Computed values

- GaTeSe2 (Pm): r2SCAN+rVV10 hull distance 97 meV per atom, cohesive energy Ec 3.08 eV/atom, density 5.08 g/cm³, ΔHf (incl. SOC) -0.344 eV/atom
- tetragonal Zr4NbRu5 (P4/mmm, no. 123): DFT (r2SCAN) bulk elastic modulus 202 GPa
- HfZrNb2Ge2 (I4mm): DFT (r2SCAN) avg. Bader vol. (Hf) 16.0 Å3, avg. Bader vol. (Zr) 15.6 Å3, avg. Bader vol. (Nb) 16.5 Å3, avg. Bader vol. (Ge) 22.9 Å3
- argyrodite Ag7PS6, (110)-oriented surface, AgS2-terminated, with 2 Ag beneath, from the bulk band edges: hybrid DFT (HSE06) surface ionisation energy 6.0 eV
- monoclinic HfNF (P2_1/m, no. 11): DFT (r2SCAN) heat of formation -2.9 eV/atom
- Y2In2Se3S3 (Cm): r2SCAN+D3(BJ)-ATM conduction-band effective mass 0.22 m0
- monoclinic RbBaAsSe4 (P2_1/m, no. 11): r2SCAN+rVV10 electron DOS effective mass 1.0 m0, effective conduction band density of states (300 K) 2.5e+19 cm⁻³, CB1–CB2 separation 0.38 eV, hole effective mass mp* 0.77 m0, m*_DOS,h 2.0 m0, effective valence band density of states (300 K) 7.3e+19 cm⁻³
- cubic CdPd3O4 (Pm-3n, no. 223): DFT (r2SCAN) plasma energy ħω_p 1.01 eV, rms band velocity at the Fermi level 1.81 ×10⁵ m/s, ρλ 98.7 ×10⁻¹⁶ Ω m²